Calculated properties

AlGa4InN6 (P3, no. 143) by GGA-PBEsol => unit cell volume (12 atoms) 141.8 Å³
CGe4Si3 (Cm, no. 8) by SevenNet-l3i5 (machine-learned potential) => unit-cell volume (16 atoms) 306.8 Å³
AlBi5Ga4 (I-4, no. 82) by PET-MAD-S 1.6 (machine-learned potential) => cell volume 643.8 Å³, number of atoms in the cell 20, volume per atom 32.19 Å³
half-Heusler TiIrAs (F-43m) by GGA-PBEsol => unit cell volume 202.8 Å³, number of atoms in the cell 12, volume per atom 16.90 Å³
Ti3MoCN3 (Amm2) by GGA-PBEsol => volume of the conventional unit cell (Z = 2) 153.0 Å³
Ni7Pd (Fm-3m, no. 225) by r²SCAN => unit cell volume 358.1 Å³, number of formula units Z 4
AlAsGaSb (R3m, no. 160) by PET-OMAD-S (machine-learned potential) => unit cell volume (hexagonal axes) 307.6 Å³, number of formula units Z 3
HB3O5 (P21) by r²SCAN => unit-cell volume 125.8 Å³, number of formula units Z 2, volume per atom 6.990 Å³
GeSb4SnTe8 (Cm, no. 8) by PBE+D3(BJ) => volume of the conventional unit cell 862.9 Å³, number of formula units Z 2
tetragonal Ba2Cu3O6Y (P4/mmm, no. 123) by r²SCAN+rVV10 => conventional cell volume (12 atoms) 173.5 Å³
CdCu4MgSe8Si2 (Pm, no. 6) by GGA-PBE => cell volume V (16 atoms) 375.7 Å³
As2CdLa2P2 (P-1, no. 2) by r²SCAN => volume of the unit cell 355.5 Å³, number of atoms in the cell 14